Calculated properties

LaTi2Co2 in I4/mmm by r2SCAN meta-GGA => unscreened intraband plasma energy 3.65 eV, smallest principal value of unscreened ħω_p 2.90 eV, lowest plasmon frequency 13.15 eV, absorptance averaged over the solar spectrum in the opaque limit 40 %, visible light transmittance of a 10 nm film 16 %, hyperbolic spectral bandwidth Δ(ħω) 0.00 eV
intermetallic CaNi₂Rh₃ in P6/mmm by r2SCAN meta-GGA => unscreened intraband plasma energy 5.00 eV, smallest principal value of unscreened ħω_p 4.34 eV, lowest plasmon frequency 9.41 eV, plasmonic figure of merit −ε′/ε″ at 633 nm 0.61, absorptance averaged over the solar spectrum in the opaque limit 27 %, visible light transmittance of a 10 nm film 16 %
Ni4Cu3 in I4/mmm, neutral Cu vacancy (next to 8 Cu and 4 Ni), 35-atom cell, Cu-rich by PET-OMat-S (machine-learned potential) => E_f 1.29 eV
hafnium niobium gallium carbide (HfNbGaC) in P3̄m1 by r2SCAN meta-GGA => DOS(EF) (with SOC) 0.28 per eV per atom
Nb(110) [Im3̄m] deposited on BN(0001) [P6₃/mmc] by r2SCAN+rVV10 (remark: this method failed a lab check: work of separation) => separation work 0.493 J m-2
LiH(100) [Fm3̄m] deposited on Si(100) [Fd3̄m], fit 3 by r2SCAN+rVV10 => minimum atom–atom distance between film and substrate 1.70 Å, interface dipole potential step ΔV -2.57 eV
Ca2Pt4SnGe3 in P-4m2 by r2SCAN meta-GGA => 3d-projected local density of states at the Fermi level per eV per calcium atom 0.31, 5d-projected local density of states at the Fermi level per eV per platinum atom 0.34, 5s-projected local density of states at the Fermi level per eV per tin atom 0.075, 5p-projected local density of states at the Fermi level per eV per tin atom 0.32, 4s-projected local density of states at the Fermi level per eV per germanium atom 0.050, 4p-projected local density of states at the Fermi level per eV per germanium atom 0.42
PbS(110) [Fm3̄m] deposited on La₂Hf₂O₇(110) [Fd3̄m] by r2SCAN+rVV10 => separation work 0.549 J m-2, minimum atom–atom distance between film and substrate 2.26 Å, interface dipole potential step ΔV 0.319 eV